DFT results

compound; symmetry; method; result
triclinic MoMn4B5; P-1; DFT-r2SCAN; unit cell volume (20 atoms) 179.0 Å³
hexagonal Ba2Ag2CSe; P-6m2; PET-MAD-S 1.6 (machine-learned potential); "unit-cell volume 153.3 Å³; number of formula units Z 1"
monoclinic Ir2PdNiSi4; Pm; DFT-r2SCAN; "cell volume V 111.8 Å³; number of atoms in the cell 8"
hexagonal La3PtIn3Ge2; P-62m; DFT-r2SCAN; volume of the unit cell (9 atoms) 224.5 Å³
tetragonal BaTeSe2; P4mm; DFT-HSE06; "unit cell volume 126.6 Å³; number of atoms in the cell 4; volume per atom 31.66 Å³"
orthorhombic Ta3SnC; Cmcm; DFT-r2SCAN; "cell volume 321.3 Å³; number of formula units Z 4"
La6Zn23Ge; Fm-3m; DFT-r2SCAN; "conventional cell volume 2284 Å³; number of formula units Z 4"
cubic ScNbFe4; F-43m; PET-OMat-S (machine-learned potential); "cell volume 329.3 Å³; number of atoms in the cell 24"
tetragonal CaY4As4; I4/mmm; DFT-r2SCAN; "unit-cell volume 489.1 Å³; number of formula units Z 2"
triclinic NiMo2O7; P-1; r²SCAN+U+rVV10; unit-cell volume (40 atoms) 446.0 Å³
CoAlRuCu; I4/mmm; r²SCAN+rVV10; "cell volume (Z = 4) 198.5 Å³; volume per atom 12.41 Å³"
rhombohedral Cs2LiScI6; R-3m; r²SCAN+rVV10; conventional cell volume (hexagonal axes, Z = 6) 2378 Å³
orthorhombic SrSeS; Cmcm; HSE06+D3; "unit cell volume 331.3 Å³; number of atoms in the cell 12"
LaTiVO6; Pna21; DFT-r2SCAN; conventional cell volume (Z = 4) 432.7 Å³
orthorhombic La2In3GaAl4; Amm2; MACE-MPA-0 (machine-learned potential); "cell volume 472.3 Å³; number of atoms in the cell 20"
rhombohedral Na2AmIO6; R-3; DFT-r2SCAN; volume of the conventional unit cell (hexagonal axes, Z = 3) 400.5 Å³
Rb2NaLaP2; Ibam; DFT-r2SCAN; "conventional cell volume 821.8 Å³; number of atoms in the cell 24"
Sb2P3N7; P-421m; r²SCAN+rVV10; "volume of the conventional unit cell (24 atoms) 279.8 Å³; volume per atom 11.66 Å³"
monoclinic W3Zr2Si4; C2/m; MACE-MPA-0 (machine-learned potential); cell volume (18 atoms) 283.8 Å³
orthorhombic Y2ReC2; Pnma; DFT-r2SCAN; "unit cell volume 332.6 Å³; number of atoms in the cell 20"
Bi2CrS4; P21/m; r²SCAN+rVV10; "cell volume 1582 Å³; number of atoms in the cell 70"
orthorhombic Rb2NiAs2; Cmcm; r²SCAN+rVV10; "unit cell volume (Z = 4) 564.4 Å³; volume per atom 28.22 Å³"
Hf3Ru2Cu; P4/mmm; DFT-HSE06; "cell volume (6 atoms) 101.8 Å³; volume per atom 16.97 Å³"
Nb3S; Pm-3n; GFN1-xTB (tight binding); "unit cell volume (8 atoms) 150.3 Å³; volume per atom 18.78 Å³"